## marcasite iron disulfide
r²SCAN+rVV10 results
cell volume V: 80.16 Å³
number of formula units Z: 2
volume per atom: 13.36 Å³

## NaSi₂ (sodium silicide) in #213
DFT-r2SCAN results
cell volume V (Z = 4): 257.9 Å³
volume per atom: 21.49 Å³

## Hg₃Zn₃Se₄Te₂ in #156
Stillinger-Weber (force field) results
cell volume V: 326.0 Å³
number of formula units Z: 1

## intermetallic Li₃Zn in #225
DFT (LDA) results
cell volume V (Z = 4): 237.4 Å³

## AlBN₂ in #156
DFT-PBE results
cell volume V: 33.45 Å³
number of formula units Z: 1

## HfTeH₂ in #160
PET-OMAD-S (machine-learned potential) results
cell volume V (hexagonal axes, 12 atoms): 159.1 Å³

## intermetallic Ta₂CoNi₂ in #139
DFT-r2SCAN results
cell volume V (Z = 2): 135.4 Å³

## ordered Ge₀.₆₂₅Si₀.₃₇₅ in #160
DFT-HSE06 results
cell volume V (hexagonal axes, 24 atoms): 522.2 Å³

## In₃Ga₂PAs₄ in #160
PET-OMat-S (machine-learned potential) results
cell volume V (hexagonal axes, 30 atoms): 800.9 Å³

## Cd₃Te₂Br₂ in #115
r²SCAN+rVV10 results
cell volume V: 233.3 Å³
number of atoms in the cell: 7
volume per atom: 33.33 Å³

## D022 VPd₃
DFT-PBEsol results
cell volume V (8 atoms): 112.1 Å³
volume per atom: 14.02 Å³

## TiIrO4 in Cmmm
DFT-PBEsol results
cell volume V: 126.1 Å³
number of formula units Z: 2